CoPa2ZrS5 in Cmc21, no. 36; r²SCAN; per-atom electron population of the occupied S(3p) states: 4.4; centre of gravity of the occupied S 3p states with respect to the Fermi energy: -5.04 eV
Ca5ZnPb3 in P63/mcm, no. 193; HSE06; theoretical bandgap: 0.00 eV
RbK2PbCl5 in Immm, no. 71; r2SCAN+rVV10; a-axis electron effective mass: 0.12 m_e; effective electron mass in the b direction: 4.2 m_e
AgMg2InSe4 in Cm, no. 8; r²SCAN; enthalpy of formation: -0.98 eV atom⁻¹
CuCr3O8 in C2/m, no. 12; r2SCAN+U and PBEsol+U; static dielectric constant κ: 16.8
Cs2LiScCl6 in R-3m, no. 166, substitutional Mg on the Sc site (MgSc), 3a position with (x, y, z) = (0, 0, 0); r2SCAN+rVV10 with HSE06 band edges (remark: further charges may be stable); spectral width of the emission at room temperature (e⁻ capture, initial q = 0): 0.73 eV
crystalline Cu3Nb on amorphous Al2O3 with 2 O/nm² between them; r2SCAN with HSE06 band edges (remark: a learned potential made the glass; doubtful); Schottky barrier Φ_p: 3.871 eV
Zr4CuSi4 in C2/m, no. 12, (001)-oriented surface, ZrSi-terminated, with ZrSi and Cu beneath; r²SCAN; WF: 3.63 eV
VCr3Mn2 in Cm, no. 8; r²SCAN; V 3d PDOS at E_F (states/eV/V atom): 0.38; Cr 3d PDOS at E_F (states/eV/Cr atom): 0.66; Mn 3d PDOS at E_F (states/eV/Mn atom): 0.80
Mg(10-10) on top of Ga2Te5(100); r2SCAN+rVV10 (remark: this method failed a lab check: work of separation); work of separation per unit area: 1.10 J m⁻²
VCo3Al2 in P4/mmm, no. 123, uniaxial strain ∥ [001]: +2.4%, transverse dimensions constant; TASK; net magnetization: 0.38 μB/atom
ordered Ga0.5Al0.5N in R3m, no. 160, uniaxial strain ∥ [11-20]: +1%, transverse dimensions constant; HSE06; theoretical bandgap: 3.92 eV
Pd2AuZn6 in P-62m; r²SCAN; CIE L*: 85; color coordinate a*: 4; b*: 13; C* (CIELAB color): 13
RbTlSO4 in Cmcm, no. 63; r²SCAN; volume: 18.5 Å³/atom
Zn3BeO4 in I-42m, no. 121, at a temperature of 300 K; r²SCAN; phonon thermal conductivity along the a axis: 24 W/m-K; lattice thermal conductivity along [010]: 24 W/m-K; lattice thermal conductivity κ_l in the c direction: 22 W/m-K
La4C2Se in R-3m, no. 166; r2SCAN+rVV10; DOS(E_F): 0.52 per eV per atom
Ni3Si in I4/mmm, no. 139, same cell size and shape as Ni3Ge; BLYP; average DOS within approximately ±0.2 eV of the Fermi level: 0.636 states/eV per atom; average v_F: 3.757 10⁵ m/s; highest spin moment of any atom: 0.000 μB
filled skutterudite PrRu4P12; r²SCAN; real part of the relative permittivity at 633 nm: 21; imaginary relative permittivity (2nk) at 633 nm: 11
LaYPdAg in F-43m; r²SCAN; volume-normalized absorption cross section of a small nanosphere in water (400–700 nm): 24 μm²/μm³; volume-normalized absorption cross section of a small nanosphere in water (700–1350 nm): 11 μm²/μm³
TiMoIr6 in P-6m2, no. 187; r²SCAN; Mo quadrupolar coupling constant C_Q (absolute value): 1.49 MHz; max. NQR freq. (Mo): 0.447 MHz
CuO2Br in R-3m, (11-20) surface, 4.7 Å film; PBEsol; WF: 5.73 eV
LiScSnF6 in P312; r²SCAN; electron density-of-states effective mass: 2.7 m_e; conduction band effective density of states N_c at room temperature: 1.1e+20 cm⁻³; energy difference between the first and second conduction bands: 0.25 eV; valence-band hole effective mass: 1.8 m_e; hole density-of-states effective mass: 2.4 m_e; N_v at room temperature: 9.1e+19 cm⁻³
Na5InS4 in P21/m; r²SCAN; enthalpy of formation: -1.23 eV atom⁻¹
CaY4Ag5 in P4/mmm, no. 123; r²SCAN (remark: metallic, and in good metals electrons carry most of the heat); Pugh ratio (K/G): 2.33; longitudinal wave speed c_L: 3.92 km/s; transverse sound velocity: 2.05 km/s; mean sound velocity v_m: 2.29 km/s; θ_Debye: 236 K; minimum lattice thermal conductivity: 0.53 W/m-K
RhPd, (11-20) film, about 10 Å thick; r²SCAN; WF: 4.78 eV
FeSi-type OsSi in P213, no. 198, (111)-oriented surface, Os-terminated, with 3 Si beneath, from the bulk band edges; HSE06; surface ionization energy: 4.94 eV
Cu2AlBSe4 in I-4, no. 82, Cu-on-Al antisite (CuAl); r2SCAN with HSE06 band edges; number of unpaired electrons in the -1 charge state: 1; number of unpaired electrons in the -2 charge state: 0.00
CoP2 in P21/c, (100) surface, ending in P over Co, from the bulk band edges; r²SCAN; surface electron affinity: 5.05 eV
La2ZnP4 in P-4m2, no. 115; r²SCAN; main component V_zz of the EFG tensor at La: -6.07 ×10²¹ V/m²; EFG asymmetry parameter η at the La site: 0.36; La quadrupolar coupling constant C_Q (absolute value): 30.2 MHz; max. NQR freq. (La): 6.39 MHz; main component V_zz of the EFG tensor at Zn: -0.62 ×10²¹ V/m²; EFG asymmetry parameter η at the Zn site: 0.00
Cu5Si in P4/mmm, no. 123; r²SCAN; average Cu Bader charge: 0.00 e; average Si Bader charge: -0.01 e
FrRb(O2)2 in C2/m; r²SCAN; mean atoms-in-molecules (AIM) basin volume for Fr: 39.5 Å3; mean atoms-in-molecules (AIM) basin volume for Rb: 26.3 Å3; mean atoms-in-molecules (AIM) basin volume for O: 17.1 Å3
Bi3Sb in R3m; r2SCAN+rVV10; net magnetization: 0.00 μB/atom